Computed values

We ran r2SCAN+rVV10 on Ni(IO3)2·2H2O [Pbca] and found that its exfoliation energy is 40.5 meV/Å², its per-atom exfoliation energy is 79 meV per atom and its exfoliation energy without layer relaxation is 94.8 meV/Å².
We ran r2SCAN+rVV10 on monoclinic KMgAlSb2 [C2/m, no. 12] and found that its nearest-neighbour Al–Sb distance is 2.69 Å, its nearest-neighbour Mg–Sb distance is 2.80 Å and its nearest-neighbour K–Sb distance is 3.59 Å.
We ran r2SCAN meta-GGA on orthorhombic LiGaF4 [Cmmm, no. 65] and found that its formation energy is -3.00 eV atom⁻¹.
We ran r2SCAN meta-GGA on MgRhZn6 [P6/mmm] and found that its formation energy is -0.18 eV atom⁻¹.